## LuIn (space group P4/mmm, No. 123)
r2SCAN+SOC results
unit cell volume (2 atoms): 48.97 Å³
volume per atom: 24.48 Å³

## NaPa3O8 (space group C2/m, No. 12)
optB86b-vdW results
unit cell volume: 315.4 Å³
number of atoms in the cell: 24

## Mo4IrPt2Ag (space group Pmm2, No. 25)
DFT-PBE results
volume of the unit cell: 123.9 Å³
number of atoms in the cell: 8

## Ta2Ru3 (space group Fmmm, No. 69)
r2SCAN+D3(BJ)-ATM results
unit cell volume: 310.4 Å³
number of atoms in the cell: 20
volume per atom: 15.52 Å³